Simulation summary

With PBEsol, we obtain for TiMo2Si2C5 [P3m1] a cell volume per atom of 11.7 Å³ per atom. With r2SCAN, we obtain for La2MgHfO6 [P21/c] a shear modulus of 80.4 GPa, a tensile modulus of 205 GPa, a Poisson ratio of 0.27, a crystallographic density Dx of 7.28 g cm⁻³, a hydrostatic bulk modulus of 150 GPa and a universal elastic anisotropy index of 0.12. Calculations on n-type conduction in TiCa2O4 [Fddd] with r2SCAN with spin–orbit coupling yield a maximum power factor per unit relaxation time (PF/τ) at 300 K of 3.4 ×10¹⁰ W/(m K² s), a maximum power factor per unit relaxation time (PF/τ) at 600 K of 9.0 ×10¹⁰ W/(m K² s) and a maximum power factor per unit relaxation time (PF/τ) at 900 K of 15 ×10¹⁰ W/(m K² s). With r2SCAN+rVV10 shifted to the HSE06 gap, we obtain for C12H10CoKN10 [C2/c] a long-wavelength limit of the optical refractive index n∞ of 1.67, a high-frequency dielectric constant ε∞ of 2.77, a real refractive index (589 nm) of 1.69, a double refraction at long wavelengths of 0.168, an optical birefringence at 589 nm of 0.177 and a V-number of 42. Calculations on U2Np3NbN6 [C2/m] with r2SCAN yield an on-site magnetic moment m_U of -0.67 Bohr magnetons and an on-site magnetic moment m_Nb of -0.14 Bohr magnetons. Calculations on C26H12S8 [P-1] with rVV10 yield a calculated lowest direct bandgap of 1.411 eV. With r2SCAN, we obtain for Al4GaAu3Ca2 [P-4m2] a CIELAB lightness L* of 84, a CIELAB red-green coordinate a* of 3, a yellowness (b*) of 9 and a metric chroma C*ab of 10. Calculations on Y2PdCu3Ge4 [P-4m2] with r2SCAN yield a D(EF) of 0.31 per eV per atom. With PET-OMat-S (machine-learned potential), we obtain for CaCu2Ag2 [I4/mmm] a softest optical mode frequency at q = 0 (negative if unstable) of 94.57 cm-1. With r2SCAN+U, we obtain for Pu3MgK2O12 [P-1] an average Bader charge of K of 0.92 e, an average Bader charge of Mg of 1.78 e, an average Bader charge of Pu of 2.78 e and an average Bader charge of O of -1.00 e. Calculations on LaPd2Al [P63/mmc] with r2SCAN yield an average Bader charge of La of 1.55 e, an average Bader charge of Pd of -1.46 e and an average Bader charge of Al of 1.37 e. With r2SCAN, we obtain for Cu2Zr3Hf [P4/mmm] an electron population outside the atomic regions per formula unit of 0.17.